Computed values

formula & functional & remark & result \\
\hline
cubic MnSe(100)/CaF2-type UN2(110) & r2SCAN+rVV10 with HSE06 band edges & - & valence band lineup (MnSe measured from UN2) 0.84 eV; conduction band lineup (MnSe measured from UN2) 1.69 eV \\
orthorhombic perovskite BaTiO3(010)/monoclinic TiS3(001) & r2SCAN+rVV10 with HSE06 band edges & - & valence band lineup (BaTiO3 measured from TiS3) -1.10 eV; conduction band lineup (BaTiO3 measured from TiS3) 1.33 eV \\
P-4m2 AlInAs2(100) [zincblende (110)] on Pbcn Rh2S3(100) & r2SCAN+rVV10 with HSE06 band edges & - & valence band lineup (AlInAs2 measured from Rh2S3) -0.06 eV; conduction band lineup (AlInAs2 measured from Rh2S3) 0.19 eV \\
Pnma SrH2(001) on F-43m InP(110) & r2SCAN+rVV10 with HSE06 band edges & - & valence band lineup (SrH2 measured from InP) -1.68 eV; conduction band lineup (SrH2 measured from InP) 1.14 eV \\
orthorhombic CsS(101)/rhombohedral GeTe(11-20) & r2SCAN+rVV10 with HSE06 band edges & - & valence band lineup (CsS measured from GeTe) -2.02 eV \\
rhombohedral SmSI(0001)/cubic BAs(111)B & r2SCAN+rVV10 with HSE06 band edges & 4f levels left out & valence band lineup (SmSI measured from BAs) -1.10 eV; conduction band lineup (SmSI measured from BAs) 0.317 eV \\
P4/nmm CaHCl(001) on Fd-3m Si(100), fit 2 & r2SCAN+rVV10 with HSE06 band edges & - & valence band lineup (CaHCl measured from Si) -2.37 eV; conduction band lineup (CaHCl measured from Si) 1.43 eV \\
tetragonal InGaAs2(100) [zincblende (110)]/tetragonal Bi2OS2(001) & r2SCAN+rVV10 with HSE06 band edges & - & valence band lineup (InGaAs2 measured from Bi2OS2) 0.924 eV; conduction band lineup (InGaAs2 measured from Bi2OS2) 0.544 eV \\
C2/c Nb2O5(100) on I-42d CuInSe2(101) & r2SCAN+rVV10 with HSE06 band edges & - & valence band lineup (Nb2O5 measured from CuInSe2) -3.27 eV; conduction band lineup (Nb2O5 measured from CuInSe2) 0.10 eV \\
orthorhombic Cs2Se3(010)/monoclinic Ba2ZnO3(001) & r2SCAN+rVV10 with HSE06 band edges & - & valence band lineup (Cs2Se3 measured from Ba2ZnO3) 0.946 eV; conduction band lineup (Cs2Se3 measured from Ba2ZnO3) -1.88 eV \\
Fm-3m BaF2(111) on P-3m1 Ge2Sb2Te5(0001) & r2SCAN+rVV10 with HSE06 band edges & - & valence band lineup (BaF2 measured from Ge2Sb2Te5) -4.72 eV; conduction band lineup (BaF2 measured from Ge2Sb2Te5) 3.78 eV \\
tetragonal CdGeAs2(100)/cubic MgSe(100) & r2SCAN+rVV10 with HSE06 band edges & - & valence band lineup (CdGeAs2 measured from MgSe) 1.49 eV; conduction band lineup (CdGeAs2 measured from MgSe) -0.588 eV \\
tetragonal AlInAs2(100) [zincblende (110)]/anti-Ruddlesden-Popper Na4OI2(001) & r2SCAN+rVV10 with HSE06 band edges & - & valence band lineup (AlInAs2 measured from Na4OI2) 0.37 eV; conduction band lineup (AlInAs2 measured from Na4OI2) -1.96 eV \\
orthorhombic Sb2S3(100)/defect chalcopyrite ZnAl2Se4(100) & r2SCAN+rVV10 with HSE06 band edges & - & valence band lineup (Sb2S3 measured from ZnAl2Se4) 0.60 eV; conduction band lineup (Sb2S3 measured from ZnAl2Se4) -0.84 eV \\
monoclinic B4C(010)/cubic PbSe(100) & r2SCAN+rVV10 with HSE06 band edges & - & valence band lineup (B4C measured from PbSe) -1.34 eV \\
B1 MgO(100)/tetragonal AcOBr(001) & r2SCAN+rVV10 with HSE06 band edges & - & valence band lineup (MgO measured from AcOBr) 1.34 eV; conduction band lineup (MgO measured from AcOBr) 2.85 eV \\